DFT results

r²SCAN gives VNi2Rh in Pmmn a nearest neighbours (Ni–Ni) of 2.49 Å and a nearest neighbours (V–Rh) of 2.54 Å. r²SCAN gives RhCo4 in I4/m a magnetic moment of 1.67 μB/atom.